Calculations on Fm-3m Al(110) on Fddd BaAu2P4(001) with r²SCAN+rVV10 yield a closest atomic contact across the interface of 2.39 Å.
With r²SCAN+rVV10, we obtain for trigonal SiO₂(01-11) on a CuInSe₂(110) substrate, fit 2 a closest atomic contact across the interface of 1.88 Å.